DFT results

AM05 run on rhombohedral CsVCl6 (R-3) finished: volume of the unit cell (hexagonal axes, 24 atoms) = 738.4 Å³
PBE0 run on orthorhombic LaScO3 finished: volume of the unit cell (20 atoms) = 265.0 Å³, volume per atom = 13.25 Å³
PBEsol run on alpha-GeTe (R3m) finished: volume of the unit cell (hexagonal axes) = 157.1 Å³, number of atoms in the cell = 6
PBEsol run on monoclinic Pt5Pd3Si8 (Pm) finished: volume of the unit cell (16 atoms) = 236.3 Å³
vdW-DF3-opt2 run on rhombohedral Ag2I3Br4 (R-3m) finished: volume of the unit cell (hexagonal axes, Z = 3) = 885.9 Å³, volume per atom = 32.81 Å³
r²SCAN run on rhombohedral CaY2Mg9 (R-3m) finished: volume of the unit cell (hexagonal axes) = 945.0 Å³, number of formula units Z = 3, volume per atom = 26.25 Å³
r²SCAN+rVV10 run on Rb3Sb2Br9 (P-3m1) finished: volume of the unit cell (14 atoms) = 497.4 Å³
PBE run on cotunnite (PbCl2) (Pnma) finished: volume of the unit cell = 339.0 Å³, number of atoms in the cell = 12, volume per atom = 28.25 Å³
r²SCAN run on tetragonal YTaO4 (P-4m2) finished: volume of the unit cell = 68.34 Å³, number of formula units Z = 1
PBEsol run on tetragonal Pb2FeTaO6 (P4/mmm) (remark: not the ground state) finished: volume of the unit cell (10 atoms) = 125.8 Å³
PBEsol run on TaNiGe (Pnma) finished: volume of the unit cell = 165.9 Å³, number of atoms in the cell = 12
HSE06 run on orthorhombic RbTiTaO5 (Pnma) finished: volume of the unit cell = 474.9 Å³, number of atoms in the cell = 32, volume per atom = 14.84 Å³
EAM (force field) run on cubic Pt3AuAl8 (Pm-3m) finished: volume of the unit cell (12 atoms) = 210.0 Å³
HSE06 run on TaMoC2 (R3m) finished: volume of the unit cell (hexagonal axes, 12 atoms) = 127.9 Å³
PBEsol+D3 run on rhombohedral ordered In0.5Al0.5Sb (R3m) finished: volume of the unit cell (hexagonal axes) = 380.6 Å³, number of atoms in the cell = 12
r²SCAN run on orthorhombic Y7AuS5 (Cmcm) finished: volume of the unit cell (Z = 4) = 1182 Å³